First-principles data

| Compound | Space group | System | Functional | Result |
|---|---|---|---|---|
| O₉Ta₂Ti₂ | #12 | temperature: 300 | HSE06 | largest principal value of the lattice thermal conductivity tensor at 300 K (HSE06, phonon BTE) 6.97 W m⁻¹ K⁻¹; isotropic average of κl at 300 K in the absence of isotopic disorder (HSE06 Boltzmann transport calculation) 4.37 W m⁻¹ K⁻¹; HSE06-BTE ratio of four-phonon to total scattering for heat-conducting modes at T = 300 K 16.4 %; Λ at κ_cum/κL = 0.5 (HSE06 phonon BTE, 300 K) 4.3 nm; lattice contribution to the a-axis thermal conductivity at 300 K (HSE06 + BTE) 1.71 W m⁻¹ K⁻¹; lattice thermal conductivity κb at 300 K from HSE06 BTE calculations 6.97 W m⁻¹ K⁻¹ |
| C20H12Cl2HgN2 | P2/c | - | r²SCAN+rVV10 | me* (DOS) 7.1 mₑ; Nc at 300 K 4.7e+20 cm⁻³; energy distance from the lowest conduction band to the next 0.00 eV; mh* 3.5 mₑ; density-of-states mass md* for holes 5.2 mₑ; effective density of states in the valence band at 300 K 3e+20 cm⁻³ |
| C₈H₂₀Cu₃N₂O₁₄P₄ | #2 | - | r²SCAN+rVV10 | energy above the ground-state hull 164 meV atom⁻¹; atomisation energy per atom 4.48 eV/atom; D_calc 2.41 g/cm^3 |
| CuNiIrS4 | Imma | - | r2SCAN | elastic tensor component C44 57.9 GPa; elastic tensor component C55 54.6 GPa; elastic tensor component C66 43.2 GPa |
| MgTi2O4 | I41/a | - | r²SCAN+U | orientation-averaged linear expansion coefficient α(300 K) 5.3 ×10⁻⁶ K⁻¹; mean coefficient of linear thermal expansion from 300 to 1000 K 6.9 ×10⁻⁶ K⁻¹; fully quasi-harmonic thermal expansion coefficient at 300 K 5.4 ×10⁻⁶ K⁻¹; Gruneisen constant at 300 K 0.92; thermal pressure coefficient at 300 K 2.5 MPa/K; ΔVZP/V_static 0.75 % of volume |
| AuInTe2 | I-42m | - | r²SCAN+rVV10 | average on-site IFC (Au) 104 N/m; average on-site IFC (In) 100 N/m; average on-site IFC (Te) 114 N/m |
| K₂S₆Sc₂Sn | #12 | at 600 K | r²SCAN+rVV10 | κL along a in a single 100 nm grain 1.5 W m⁻¹ K⁻¹; b-axis lattice thermal conductivity of a single 100 nm grain 1.4 W m⁻¹ K⁻¹; κL along c in a single 100 nm grain 0.77 W m⁻¹ K⁻¹ |
| A15 V3As | Pm-3n | - | r2SCAN | shear elastic modulus 117 GPa; Young modulus 297 GPa |
| P₃Ru (100) surface | #2 | top layer P, then 2 P | r2SCAN | surface energy per unit area 1.30 J/m² |
| Se₂SnTe₂Ti | #156 | - | r²SCAN+D3(BJ) | minimum optical phonon frequency ω_min at the Γ point (imaginary modes negative) 20.63 cm^-1 |
| hexacelsian (barium aluminum silicate) | #147 | - | HSE06 | theoretical minimum vertical gap between the valence and conduction bands 6.88 eV; theoretical band gap including spin-orbit coupling 6.70 eV |
| Ga3Al2AsSb4 | R3m | -2.4% uniaxial strain along [0001] | r2SCAN | minimum optical phonon frequency ω_min at the Γ point (imaginary modes negative) 35.32 cm^-1 |
| CsCa(N₃)₃·H₂O | #2 | vacant N site, site 2i at 0.04 0.82 0.45, in equilibrium with the phases into which the crystal would decompose | r²SCAN with HSE06 band edges | defect formation energy at the valence band maximum (q = +1) -2.92 eV; defect formation energy at the valence band maximum (q = 0) 0.57 eV; defect formation energy at the valence band maximum (q = -1) 5.10 eV; defect formation energy at the valence band maximum (q = -2) 10.31 eV; defect formation energy at the valence band maximum (q = -3) 16.33 eV |
| RbH2AsO3Se | Cm | - | HSE06 | theoretical minimum vertical gap between the valence and conduction bands 4.17 eV; theoretical band gap including spin-orbit coupling 4.03 eV; theoretical lowest direct bandgap including spin-orbit interaction 4.06 eV |
| S₄Se₂Ta₂W | #156 | - | r²SCAN+D3(BJ) | a-axis lattice constant 3.312 Å; c lattice constant 19.27 Å; D_calc 7.544 g/cm^3; nearest-neighbor distance averaged over all atoms 2.486 Å |
| Au₄Ca₃In₂Zn₂ | #164 | - | r2SCAN | Re(ε) at 633 nm -7.2; imaginary part of the relative permittivity at 633 nm 16 |
| HfNi₃Zn₄ | #139 | on the lattice of HfTi3Zn4 | PBEsol | minimum optical phonon frequency ω_min at the Γ point (imaginary modes negative) -40.95 cm^-1 |
| AgCu₄Pd₄ | #2 | - | r2SCAN | heat of formation -0.07 eV/atom |
| ZnIn2VO6 | P1 | at 300 K | r²SCAN+U | κph 5.7 W m⁻¹ K⁻¹; isotopically pure lattice thermal conductivity 5.7 W m⁻¹ K⁻¹; polycrystalline lattice thermal conductivity (100 nm grain size) 3.6 W m⁻¹ K⁻¹; lattice thermal diffusivity 2.0 mm²/s; ρc_v 2.81 MJ/(m³ K); anharmonic phonon linewidth as a percentage of phonon frequency (weighted by heat capacity) 2.5 |
| Au₂CuTa | #123 | - | mBEEF | DOS near EF (about ±0.2 eV) 0.466 states/eV per atom; average vF 6.888 10⁵ m/s |
| CaWO4 | P2/c | - | r2SCAN | cohesive energy per atom with spin-orbit coupling (SOC) 6.34 eV/atom |
| BrEuGe | #164 | - | r²SCAN+rVV10 | sliding energy barrier 1.19 meV Å⁻² |
| Ni₃SiZn₂ | #65 | - | r2SCAN | zz component of the Si electric-field-gradient tensor in its principal axis system -0.37 ×10²¹ V/m²; (Vxx − Vyy)/Vzz at the Si site 0.49 |
| AuBa₂Bi₂Pd | #187 | - | r²SCAN+rVV10 | electron occupation of the 6s subshell per bismuth atom 1.8; normalized first moment of the occupied Bi 6s projected density of states about EF -10.59 eV; electron occupation of the 6p subshell per bismuth atom 4.2; normalized first moment of the occupied Bi 6p projected density of states about EF -1.90 eV |